Computed values

PSe [P2_1/c, monoclinic] by r2SCAN+rVV10 -> mean P Bader volume 21.9 Å3, mean Se Bader volume 30.9 Å3
Ag2Sb2Y [Cmcm, orthorhombic] by r2SCAN -> mean Y Bader volume 16.6 Å3, mean Ag Bader volume 19.1 Å3, mean Sb Bader volume 30.4 Å3
γ-Mg2O4Si by r2SCAN -> mean Mg Bader volume 4.4 Å3, mean Si Bader volume 2.9 Å3, mean O Bader volume 13.5 Å3
HfRu2Sc [P4/mmm, tetragonal] by r2SCAN -> mean Sc Bader volume 9.8 Å3, mean Hf Bader volume 13.2 Å3, mean Ru Bader volume 21.6 Å3
EuZn [Pm-3m, cubic] by r2SCAN -> mean Eu Bader volume 22.5 Å3, mean Zn Bader volume 28.9 Å3
KCu2TaSe4 [Ama2] by r2SCAN+rVV10 -> mean K Bader volume 23.3 Å3, mean Cu Bader volume 14.5 Å3, mean Ta Bader volume 15.0 Å3, mean Se Bader volume 33.8 Å3
InTe2Y [C2/m, monoclinic] by r2SCAN+rVV10 -> mean Y Bader volume 16.5 Å3, mean In Bader volume 30.9 Å3, mean Te Bader volume 44.9 Å3
Br11IrLa6 [C2/m, monoclinic] by r2SCAN+rVV10 -> mean La Bader volume 22.9 Å3, mean Ir Bader volume 38.0 Å3, mean Br Bader volume 34.6 Å3
C8H16LiNO [P-1, triclinic] by r2SCAN+rVV10 -> mean Li Bader volume 3.3 Å3, mean C Bader volume 10.0 Å3, mean O Bader volume 13.1 Å3, mean N Bader volume 10.1 Å3, mean H Bader volume 7.1 Å3
Mg6Pd5Bi [Immm] by r2SCAN -> mean Mg Bader volume 5.8 Å3, mean Pd Bader volume 27.7 Å3, mean Bi Bader volume 32.9 Å3
Y4Co3In16 [P4/mmm] by r2SCAN -> mean Y Bader volume 17.2 Å3, mean Co Bader volume 15.8 Å3, mean In Bader volume 24.8 Å3
Rb2TlMoBr6 [Pmmn] by r2SCAN+U+rVV10 -> mean Rb Bader volume 30.2 Å3, mean Tl Bader volume 31.4 Å3, mean Mo Bader volume 15.2 Å3, mean Br Bader volume 38.9 Å3